{"compound": "RhNiAl2", "space_group": "P4/mmm", "method": "PBEsol", "volume of the unit cell [Å³]": 49.90, "number of atoms in the cell": 4}
{"compound": "Ga3PAsSb", "space_group": "Imm2", "method": "PBE", "volume of the unit cell [Å³]": 298.7, "number of atoms in the cell": 12}